## ordered Ga₁.₅Al₀.₅O₃ in R3̄, holes
HSE06 + spin-orbit coupling results
maximum S²σ/τ at 300 K: 23 ×10¹⁰ W/(m K² s)

## ordered Mg₀.₅Zn₀.₅Te in R3m, electrons
HSE06 + spin-orbit coupling results
maximum S²σ/τ at 900 K for abs(S) ≥ 100 μV/K: 8.8 ×10¹⁰ W/(m K² s)

## BaAu₂Se₂ in I4₁/amd, electrons
HSE06 + spin-orbit coupling results
maximum S²σ/τ at 300 K: 6.2 ×10¹⁰ W/(m K² s)
maximum S²σ/τ at 600 K: 17 ×10¹⁰ W/(m K² s)
maximum S²σ/τ at 900 K: 32 ×10¹⁰ W/(m K² s)

## K₂Pb₂Ge₂O₇ in P3̄, electrons
HSE06 + spin-orbit coupling results
maximum S²σ/τ at 300 K: 6.9 ×10¹⁰ W/(m K² s)
maximum S²σ/τ at 600 K: 20 ×10¹⁰ W/(m K² s)
maximum S²σ/τ at 900 K: 36 ×10¹⁰ W/(m K² s)

## MgZnPtO₄ in Imma, holes
r2SCAN + spin-orbit coupling results
maximum S²σ/τ at 300 K: 5.8 ×10¹⁰ W/(m K² s)
maximum S²σ/τ at 600 K: 15 ×10¹⁰ W/(m K² s)
maximum S²σ/τ at 900 K: 23 ×10¹⁰ W/(m K² s)

## ZnBe₂Se₃ in Cc, electrons
HSE06 + spin-orbit coupling results
maximum S²σ/τ at 300 K: 7.7 ×10¹⁰ W/(m K² s)
maximum S²σ/τ at 600 K: 24 ×10¹⁰ W/(m K² s)
maximum S²σ/τ at 900 K: 42 ×10¹⁰ W/(m K² s)

## ordered GaAs₀.₂₅P₀.₇₅ in P4̄3m, electrons
HSE06 + spin-orbit coupling results
maximum S²σ/τ at 300 K: 21 ×10¹⁰ W/(m K² s)
maximum S²σ/τ at 600 K: 71 ×10¹⁰ W/(m K² s)
maximum S²σ/τ at 900 K: 130 ×10¹⁰ W/(m K² s)

## SnO in Cmce, holes
r2SCAN + spin-orbit coupling results
maximum S²σ/τ at 300 K: 12 ×10¹⁰ W/(m K² s)
maximum S²σ/τ at 600 K: 39 ×10¹⁰ W/(m K² s)
maximum S²σ/τ at 900 K: 69 ×10¹⁰ W/(m K² s)

## Ga₂AlTe₃ in C2/m, electrons
r2SCAN + spin-orbit coupling results
maximum S²σ/τ at 300 K: 13 ×10¹⁰ W/(m K² s)
maximum S²σ/τ at 600 K: 36 ×10¹⁰ W/(m K² s)
maximum S²σ/τ at 900 K: 65 ×10¹⁰ W/(m K² s)

## LiMg₂RuH₇ in P6₃/mmc, electrons
HSE06 + spin-orbit coupling results
maximum S²σ/τ at 300 K: 13 ×10¹⁰ W/(m K² s)
maximum S²σ/τ at 600 K: 39 ×10¹⁰ W/(m K² s)
maximum S²σ/τ at 900 K: 65 ×10¹⁰ W/(m K² s)

## O3-NiO₂, electrons
r2SCAN+U + spin-orbit coupling results
maximum S²σ/τ at 300 K: 24 ×10¹⁰ W/(m K² s)
maximum S²σ/τ at 600 K: 62 ×10¹⁰ W/(m K² s)
maximum S²σ/τ at 900 K: 92 ×10¹⁰ W/(m K² s)

## AgIn(SeO₄)₂ in C2/m, holes
HSE06 + spin-orbit coupling results
remark: The holes are so heavy that they may hop rather than move in bands, which the calculation assumes
maximum S²σ/τ at 300 K: 11 ×10¹⁰ W/(m K² s)
maximum S²σ/τ at 600 K: 10 ×10¹⁰ W/(m K² s)
maximum S²σ/τ at 900 K: 9.5 ×10¹⁰ W/(m K² s)

## CaTi₄O₉ in P4/n, electrons
r2SCAN + spin-orbit coupling results
maximum S²σ/τ at 300 K: 12 ×10¹⁰ W/(m K² s)
maximum S²σ/τ at 600 K: 22 ×10¹⁰ W/(m K² s)
maximum S²σ/τ at 900 K: 30 ×10¹⁰ W/(m K² s)

## BaSr₂AsN in P4/mmm, holes
r2SCAN + spin-orbit coupling results
remark: The undoped crystal's own electrons and holes change the coefficient by 10 μV/K or more up to 10¹⁹ per cm³ at 300 K, up to 10²⁰ at 600 K and up to 10²⁰ at 900 K, and the second set's often at heavier doping and lower temperature too. Those values, of which some even have their sign reversed, hang on the gap, and on giving electrons and holes the same relaxation time. r2SCAN usually makes a gap too narrow. HSE06 gives these bands a gap of 0.50 eV
maximum S²σ/τ at 300 K: 10 ×10¹⁰ W/(m K² s)
maximum S²σ/τ at 600 K: 31 ×10¹⁰ W/(m K² s)
maximum S²σ/τ at 900 K: 54 ×10¹⁰ W/(m K² s)

## Ba3SrO4 in Cmmm, holes
HSE06 + spin-orbit coupling results
maximum S²σ/τ at 300 K for abs(S) ≥ 100 μV/K: 15 ×10¹⁰ W/(m K² s)

## Mg₈ZnN₆ in P6₃/mcm, holes
HSE06 + spin-orbit coupling results
maximum S²σ/τ at 300 K: 19 ×10¹⁰ W/(m K² s)
maximum S²σ/τ at 600 K: 37 ×10¹⁰ W/(m K² s)
maximum S²σ/τ at 900 K: 50 ×10¹⁰ W/(m K² s)